Calculated properties

crystal  symmetry  theory  ΔEf [eV/atom]
La2AsI2  P-3m1  rev-vdW-DF2  -1.6